Q: What does GGA-PBE give for α-quartz SiO2 (space group P3221)?
A: The unit cell volume (9 atoms) is 120.3 Å³.